First-principles data

InAl₂PSb₂ (Imm2) was studied in DFT-r2SCAN, where its unit cell volume equals 335.1 Å³, its number of atoms in the cell equals 12 and its volume per atom equals 27.92 Å³.

CaZnGe (P63/mmc) was studied in DFT (LDA), where its unit cell volume equals 120.9 Å³ and its number of formula units Z equals 2.

Within DFT-r2SCAN, MgSnO3 (Cmcm) is found to have a volume of the unit cell of 216.3 Å³ and a number of formula units Z of 4.

Within SevenNet-l3i5 (machine-learned potential), CaTiF₆ (R3̄) is found to have a volume of the unit cell (hexagonal axes) of 431.3 Å³ and a number of atoms in the cell of 24.